DFT-PBEsol predicts that Au2 Ga2 Mg1 Sr1 (space group P$\bar{3}$m1) has a cell volume V (Z = 1) of 125.9 Å³. PBE+D3(BJ) gives Mo1 O4 W1 (space group Cm) a cell volume V (12 atoms) of 137.7 Å³ and a volume per atom of 11.47 Å³. DFT-PBEsol gives Au4 Ba1 Ca2 Sr1 Zn4 (space group C2/m) a cell volume V of 555.5 Å³ and a number of formula units Z of 2. DFT-r2SCAN gives Ga2 N1 Ti3 (space group P4$_1$32) a cell volume V (24 atoms) of 319.2 Å³ and a volume per atom of 13.30 Å³. HSE06+D3 gives Cl3 Li4 Nb1 S2 (space group P$\bar{6}$m2) a cell volume V of 148.4 Å³, a number of formula units Z of 1 and a volume per atom of 14.84 Å³. DFT-r2SCAN gives Ge1 Hf2 (space group I4/mcm) a cell volume V of 230.3 Å³ and a number of formula units Z of 4. PET-OMAD-S (machine-learned potential) predicts that In3 S2 Sb1 (space group Fmmm) has a cell volume V (24 atoms) of 572.8 Å³ and a volume per atom of 23.87 Å³. r2SCAN+SOC gives Au1 Br3 Fr4 (space group Cmmm) a cell volume V (Z = 2) of 819.5 Å³.